* MnCaKCl6 in C2/c, #15: r²SCAN+U+rVV10 saturation magnetization 0.18 T
* La2Ni3RhGa4 in P-4m2: r2SCAN meta-GGA lightness in the CIE L*a*b* color space 81, colour parameter a* -1, b* 6, CIELAB chroma C* 6
* ThP2O6F2 in P-3m1, #164: r²SCAN+rVV10 monolayer thickness between outermost atomic centers 6.48 Å, strain ε of the layer when freed from the bulk -0.9 %, interlayer distance in the bulk crystal 5.13 Å, shortest interatomic distance between layers 3.03 Å
* BaMg2Ga in Cmcm: r2SCAN meta-GGA reflectance at a wavelength of 450 nm 61 %, reflectance at a wavelength of 550 nm 56 %, reflectance at a wavelength of 633 nm 56 %, reflectance at a wavelength of 650 nm 57 %
* CaScTiIr2 in I-4m2: r2SCAN meta-GGA main component V_zz of the EFG tensor at Ca 1.25 ×10²¹ V/m², EFG asymmetry parameter η at the Ca site 0.00, magnitude of C_Q(Ca) 1.24 MHz, position of the highest-frequency peak in the calcium NQR spectrum 0.265 MHz, main component V_zz of the EFG tensor at Sc 2.78 ×10²¹ V/m², EFG asymmetry parameter η at the Sc site 0.00
* P3121 Te(10-10) on P63mc BeO(11-20): r²SCAN+rVV10 work of separation W_sep 0.27 J m-2, shortest interatomic distance across the interface 3.13 Å, interfacial dipole -0.13 eV
* Co5Fe3 in Cmmm, #65: r2SCAN meta-GGA largest atomic magnetic moment 3.05 Bohr magnetons, saturation magnetization 2.35 T, abs(P(E_F)) 58 %, energy advantage of parallel spin alignment over the best alternative arrangement 139 meV per magnetic atom
* VZnLa2O6 in R-3, #148, Al substituting for Zn, site fraction 1/4: r²SCAN+D3(BJ)-ATM theoretical maximum gap around the Fermi energy 1.495 eV, theoretical E_gap (HOMO-LUMO) 0.000 eV
* Ta2V3 in Fmmm: HSE12s lowest optical-branch frequency at the BZ center (negative for an imaginary mode) 33.41 cm-1
* FeBa2As2O6 in C2/m, #12, temperature: 300 K: r²SCAN+U third-order anharmonic force in classically sampled thermal configurations as a percent of the harmonic force 18, 100 × τ_4ph⁻¹/τ_total⁻¹ for heat-carrying modes 12, coherence contribution to lattice thermal conductivity in percent 15
* Fe2SrO4 in P2_1/m, #11, temperature: 300 K: r²SCAN+U third-order anharmonic force in classically sampled thermal configurations as a percent of the harmonic force 15, 100 × τ_4ph⁻¹/τ_total⁻¹ for heat-carrying modes 4, coherence contribution to lattice thermal conductivity in percent 5
* RhNi12Fe3 in P4/mmm, #123: r2SCAN meta-GGA main component V_zz of the EFG tensor at Rh -1.25 ×10²¹ V/m², EFG asymmetry parameter η at the Rh site 0.00
* scheelite-type NaO4I in I41/a, -0.5% biaxial strain in the (001) plane: GGA-PBEsol low-frequency dielectric constant 9.3; vs measured: unstrained NaO4I (scheelite structure, I41/a): static permittivity 6.3 (polycrystal, 298 K)
* BeCN2 in Pna21: r2SCAN meta-GGA theoretical smallest valence-to-conduction band separation at the same k-point 6.20 eV
* Hg2Zn2Se3Te in C2: MACE-MPA-0 (machine-learned potential) formation energy from the elements -0.42 eV atom⁻¹
* InPt2Cr in P4/mmm, #123, biaxially strained by -1.2% in the (001) plane: HSE06 hybrid DFT (remark: doubtful: the cells may be in different spin or electronic states, so their differences needn't come from the stated change) largest single-site spin moment (m_max) 3.775 Bohr magnetons